First-principles data

At the r2SCAN+DMFT at 600 K with a fixed double counting level, Ti₃CSb (Cmcm) shows a minimum of the magnetic-ion character at the VBM and at the CBM (DMFT, 0 if gapless or if the gap is set by a wide band) of 0.00 % and an electronic heat capacity coefficient by DMFT of 7.05 mJ/(mol K²). At the r²SCAN level, Nb2(PO4)3 (C2/c) shows a C_V at 50 K of 44 J/(mol K), a C_V at 100 K of 114 J/(mol K), a C_V at 200 K of 214 J/(mol K), a C_V at 298 K of 277 J/(mol K), a C_V at 600 K of 367 J/(mol K) and a C_V at 1000 K of 401 J/(mol K). According to r2SCAN+U, CuFe₂O₂(PO₄)₂ (P2₁/c) has an E_hull of 109 meV/atom, a density of states at the Fermi level of 0.17 per eV per atom, an unrenormalised electronic heat capacity coefficient of 6.0 mJ/(mol K²) and a density ρ of 3.90 g/cm^3. According to r²SCAN, Sc2RhPt (P4/mmm) has an E_hull of 20 meV/atom, an energy of cohesion of 5.97 eV/atom, a density of states at the Fermi level of 0.47 per eV per atom, an unrenormalised electronic heat capacity coefficient of 4.40 mJ/(mol K²), a density ρ of 9.39 g/cm^3 and a ΔH_f (incl. SOC) of -1.164 eV/atom.